When Zn4CdS3Se2 (space group #160) is calculated with r2SCAN meta-GGA, the unit cell volume (hexagonal axes) is 541.2 Å³ and the number of formula units Z is 3.
We ran HSEsol on rhombohedral perovskite cesium trichlorogermanate and found that its unit cell volume (hexagonal axes) is 467.4 Å³, its number of atoms in the cell is 15 and its volume per atom is 31.16 Å³.
We ran mBEEF on HfSnO4 (space group #119) and found that its volume of the unit cell (12 atoms) is 165.5 Å³.
We ran r2SCAN meta-GGA on MoGeSi (space group #62) and found that its conventional cell volume is 178.6 Å³ and its number of formula units Z is 4.
We ran r2SCAN meta-GGA on SnReCl6 (space group #146) and found that its cell volume V (hexagonal axes) is 690.0 Å³, its number of formula units Z is 3 and its volume per atom is 28.75 Å³.
When CrAl2Mo2C5 (space group R3m) is calculated with SevenNet-0 (machine-learned potential), the unit cell volume (hexagonal axes) is 301.2 Å³, the number of atoms in the cell is 30 and the volume per atom is 10.04 Å³.
We ran PET-OMat-S (machine-learned potential) on Na2CoHfO4 (space group C2/m) and found that its unit cell volume (16 atoms) is 188.6 Å³.
When K24Ir8O33 (space group #35) is calculated with r2SCAN meta-GGA, the volume of the unit cell (Z = 2) is 2298 Å³ and the volume per atom is 17.68 Å³.
We ran PET-OMat-S (machine-learned potential) on RhNiAuZn (space group #216) and found that its unit cell volume (16 atoms) is 225.1 Å³.
We ran r2SCAN0 on silicon(IV) oxide (space group #20) and found that its unit cell volume is 358.8 Å³ and its number of atoms in the cell is 24.
When PbGeSTe (space group #8) is calculated with r2SCAN meta-GGA, the volume of the conventional unit cell is 450.9 Å³ and the number of formula units Z is 4.
We ran r2SCAN meta-GGA on RbNaPdF6 (space group #149) and found that its volume of the conventional unit cell is 163.1 Å³, its number of formula units Z is 1 and its volume per atom is 18.12 Å³.
We ran PBE+D3(BJ) on 1T-nickel ditelluride (space group #164) and found that its cell volume (3 atoms) is 65.28 Å³.
We ran r2SCAN meta-GGA on Sr2SbO2Se2 (space group C2/m) and found that its volume of the unit cell (14 atoms) is 309.7 Å³.
We ran r2SCAN meta-GGA on Pb2GeSi (space group C2/m) and found that its unit cell volume is 490.7 Å³, its number of atoms in the cell is 16 and its volume per atom is 30.67 Å³.
When TaPtSi (space group P63mc) is calculated with DFT-LDA, the unit cell volume (Z = 2) is 89.87 Å³.
We ran GGA-PBE on MgNiO2 (space group #12) (remark: doubtful) and found that its unit cell volume is 225.4 Å³ and its number of atoms in the cell is 24.
When magnesium orthogermanate (space group #122) is calculated with SG4, the unit-cell volume is 336.8 Å³ and the number of formula units Z is 4.
When calcium-intercalated graphite (CaC6) is calculated with r2SCAN meta-GGA, the conventional cell volume (hexagonal axes) is 217.1 Å³ and the number of atoms in the cell is 21.
We ran r2SCAN meta-GGA on sigma-Ta2Al (space group P42/mnm) and found that its cell volume is 509.7 Å³, its number of formula units Z is 10 and its volume per atom is 16.99 Å³.
When Ru5Ni (space group P-3m1) is calculated with GGA-PBEsol, the conventional cell volume (12 atoms) is 155.1 Å³.
When YAu2Si2 (space group #139) is calculated with PET-MAD-S 1.6 (machine-learned potential), the volume of the unit cell is 183.7 Å³ and the number of atoms in the cell is 10.
We ran r2SCAN meta-GGA on Zn2Si2P3As (space group #5) and found that its volume of the conventional unit cell (16 atoms) is 312.2 Å³ and its volume per atom is 19.51 Å³.
When IrPd (space group #123) is calculated with r2SCAN meta-GGA, the unit cell volume (Z = 1) is 29.06 Å³.
We ran PET-OMat-S (machine-learned potential) on InIrLi2 (space group #139) and found that its unit cell volume (Z = 2) is 125.4 Å³ and its volume per atom is 15.68 Å³.
We ran r2SCAN meta-GGA on BST 50/50 (space group #38) and found that its unit cell volume (20 atoms) is 249.2 Å³.
When BaZn2AgSi (space group #107) is calculated with HSE06 hybrid DFT, the cell volume (Z = 2) is 221.7 Å³.
When fcc elemental ruthenium is calculated with r2SCAN meta-GGA, the conventional cell volume (4 atoms) is 54.49 Å³ and the volume per atom is 13.62 Å³.
When Ta2W3C2N3 (space group #156) is calculated with vdW-DF3-opt2, the unit cell volume (10 atoms) is 105.9 Å³.
We ran GGA-PBEsol on InCu3O2 (space group #166) and found that its unit cell volume (hexagonal axes) is 274.4 Å³ and its number of atoms in the cell is 18.
We ran GFN1-xTB (tight binding) on Al4SbPAs2 (space group #6) and found that its conventional cell volume (8 atoms) is 178.8 Å³.
When MgZnS2 (space group Pna21) is calculated with r2SCAN meta-GGA, the unit cell volume is 337.3 Å³, the number of formula units Z is 4 and the volume per atom is 21.08 Å³.